Simulation summary

Compound; Space group; Method; Result
ZnFeI₄; I-4; r2SCAN+U+rVV10; sizes of spin moments (with spin-orbit coupling, Fe) 3.59 μB
CrMn₃Ir₁₂; P4/mmm; r²SCAN; "sizes of spin moments (with spin-orbit coupling, Cr) 2.17 μB; sizes of spin moments (with spin-orbit coupling, Mn) 3.42 μB; net spin moment (with spin-orbit coupling) 3.83 μB per formula unit"